Calculated properties

Compound  Symmetry  Case  Theory  Remark  Result
(010) LaCo4Zn surface  Cmmm  -  RPBE  on the Co side of (010), next to Co and La  RPBE dissociative adsorption energy of N2 (adjacent fragments) 0.22 eV
(100) Li2In5 surface  C2/m  -  DFT (r2SCAN)  -  surface energy σ 0.46 J/m²
SrMgCu2Ga2  P-3m1  -  DFT (r2SCAN)  -  colour parameter L* 77; CIE a* 10; CIELAB b* -4; C* (CIELAB color) 11
ZnC8O4F4·4H2O  P-1  -  r2SCAN+rVV10  -  d_NN(H–O) 0.97 angstrom; d_NN(C–O) 1.26 angstrom; d_NN(C–F) 1.33 angstrom; first-neighbor distance r(C–C) 1.38 angstrom; d_NN(Zn–O) 2.07 angstrom
CaLa  P-6m2  -  DFT (PBEsol)  -  bulk resistivity × MFP, basal plane 20.38 10⁻¹⁶ Ω m²; c-axis resistivity scaling figure of merit (ρ_0λ) 11.62 10⁻¹⁶ Ω m²
NaSr2InI2Br4  P1  at 0.5 GPa  DFT (r2SCAN)  -  lowest zone-centre optic mode frequency (negative when imaginary) 27.14 1/cm; ε_∞ (isotropic average) 3.317; mean long-wavelength refractive index 1.821
CsKS  Pnma  -  DFT (r2SCAN)  doubtful  harmonic average of the effective mass of holes over crystal directions 1.892 m₀
Ag2CdO4  I41/a  oxygen self-interstitial (O_i), Δμ from equilibrium with the host's decomposition products  r2SCAN with HSE06 band edges  -  formation energy (charge 0, Fermi level at VBM) 1.88 eV
ordered CdS0.4Se0.6  R3m  +1% (0001) biaxial strain  DFT (PBEsol)  without LO-TO splitting  highest Γ-point phonon frequency 283 1/cm
Ta2MnCo3  R-3m  -  DFT (r2SCAN)  -  cell volume per atom 12.9 Å³ per atom
Mg2Ir2P  P4/mbm  -  DFT (r2SCAN)  -  formation energy -0.49 eV per atom
Ga2Al2Sn  P4/mbm  -  DFT (r2SCAN)  -  real part of the dielectric constant at a wavelength of 633 nm -58; ε″(633 nm) 18